formula; symmetry; system; theory; result
Si2Se; Cmcm; Si vacancy, site 4c at 0 0.6 0.25, in the growth that favours it most; r2SCAN+rVV10 with HSE06 band edges; formation energy (E_F = E_g/2) 2.32 eV
ordered Hf0.5Zr0.5N; R-3m; -; PBEsol; "phonon-limited in-plane resistivity ρ_ab at room temperature 12.01 μΩ cm; phonon resistivity ρ_ph parallel to c at room temperature 14.07 μΩ cm; e-ph coupling constant 0.682; average distance an electron travels between collisions at room temperature 5.914 nm"